DFT results

We ran r2SCAN+rVV10, harmonic on chalcopyrite copper gallium telluride (CuGaTe2) [I4̄2d] and found that its max. phonon freq. (r2SCAN) is 220 cm⁻¹, its lattice vibrational entropy (r2SCAN, T = 298 K) is 158.8 J/(mol K), its frequency of the most unstable phonon mode from r2SCAN (negative, or 0 if all modes are stable) is 0 cm⁻¹, its RMS displacement of Te along one axis at 0 K (r2SCAN) is 0.0385 Å, its average vibrational frequency of Te (r2SCAN) is 121 cm⁻¹ and its Te-sublattice mean force constant at the r2SCAN level is 136 N/m.

When Mn2 Pt1 W1 [P4/mmm] (+0.8% axial strain in the [110] direction) is calculated with PBEsol+DMFT, the Sommerfeld coefficient γ is 28.432 mJ/(mol K²).

We ran r2SCAN on YBCO6.5 (Ba4Y2Cu6O13) [Pmmm] and found that its energy above hull (E_hull) is 4 meV per atom, its cohesive energy is 5.16 eV atom⁻¹, its DOS at E_F is 0.26 per eV per atom, its bare electronic specific heat coefficient γ is 15.2 mJ/(mol K²) and its mass per unit volume is 6.28 g/cm³.

When Au4 Cu2 Zn5 [P2/m] is calculated with r2SCAN, the energy above hull (E_hull) is 54 meV per atom, the cohesive energy is 2.76 eV atom⁻¹, the DOS at E_F is 0.27 per eV per atom, the bare electronic specific heat coefficient γ is 7.0 mJ/(mol K²), the mass per unit volume is 12.26 g/cm³ and the heat of formation with spin-orbit effects included is -0.154 eV atom⁻¹.

We ran r2SCAN+rVV10 on CaAgSb [P63mc] and found that its S_vib at 50 K is 19.8 J/(mol K), its S_vib at 100 K is 51.6 J/(mol K), its S_vib at 200 K is 96.6 J/(mol K), its S_vib at 298 K is 124.8 J/(mol K), its S_vib at 600 K is 176.4 J/(mol K) and its S_vib at 1000 K is 214.5 J/(mol K).

We ran r2SCAN+U on Magnéli phase V₅O₉ and found that its S_vib at 50 K is 7 J/(mol K), its S_vib at 100 K is 36 J/(mol K), its S_vib at 200 K is 132 J/(mol K), its S_vib at 298 K is 225 J/(mol K), its S_vib at 600 K is 433 J/(mol K) and its S_vib at 1000 K is 603 J/(mol K). Experiment gives it a standard entropy of 258.74 J/(mol K) (298 K).

When Mo₇₂Ti₁₆Y₁₂ amorphous alloy (at.%) is calculated with r2SCAN (remark: a learned potential made the glass; some cells are partly ordered), the electronic density of states at the Fermi energy is 0.92 per eV per atom and the band-structure Sommerfeld coefficient γ_band is 2.6 ×10⁻⁴ k_B/K per atom.

We ran PBEsol+DMFT on Mo1 Ni2 W1 [Pm] and found that its Sommerfeld coefficient γ is 9.884 mJ/(mol K²).

When Ag1 B1 Pt3 [C2/m] is calculated with r2SCAN, the energy above hull (E_hull) is 0.0 meV per atom, the cohesive energy is 5.48 eV atom⁻¹, the DOS at E_F is 0.32 per eV per atom, the bare electronic specific heat coefficient γ is 3.80 mJ/(mol K²), the mass per unit volume is 16.13 g/cm³ and the heat of formation with spin-orbit effects included is -0.231 eV atom⁻¹.

We ran r2SCAN on Ga1 Pd9 Sn2 [P4/mmm] and found that its energy above hull (E_hull) is 26 meV per atom, its cohesive energy is 4.33 eV atom⁻¹, its DOS at E_F is 0.65 per eV per atom, its bare electronic specific heat coefficient γ is 18.2 mJ/(mol K²), its mass per unit volume is 11.24 g/cm³ and its heat of formation with spin-orbit effects included is -0.473 eV atom⁻¹.

When Ag1 Y2 Zn16 [R3m] is calculated with r2SCAN, quasi-harmonic to first order, at constant pressure, with the electrons' part, if any, the r2SCAN isobaric heat capacity at 300 K is 475 J/(mol K).

When Al2 Rh1 Sr1 Zn1 [I4mm] is calculated with PBEsol+DMFT, the Sommerfeld coefficient γ is 6.595 mJ/(mol K²).